Calculated properties

1. arsenic selenide (space group C2/m, No. 12): HSE06 p-type Fermi surface complexity factor calculated with the HSE06 hybrid functional 7.5, minimum effective mass of holes over all directions at the HSE06 level 0.42 m_0, maximum effective mass of holes over all directions with the HSE06 hybrid functional 1.57 m_0, min[E_VB1(k) − E_VB2(k)] for the top two valence bands near the VBM (HSE06) 0.18 eV, assured hole complexity factor calculated with the HSE06 hybrid functional 2.7, assured hole DOS mass m_dh calculated with the HSE06 hybrid functional 0.88 m_0
2. tetragonal thallium indium ditelluride (space group I4/mcm, No. 140): HSE06 p-type Fermi surface complexity factor calculated with the HSE06 hybrid functional 1.4, minimum effective mass of holes over all directions at the HSE06 level 0.35 m_0, maximum effective mass of holes over all directions with the HSE06 hybrid functional 1.85 m_0, min[E_VB1(k) − E_VB2(k)] for the top two valence bands near the VBM (HSE06) 0.47 eV, assured hole complexity factor calculated with the HSE06 hybrid functional 1.4, assured hole DOS mass m_dh calculated with the HSE06 hybrid functional 0.60 m_0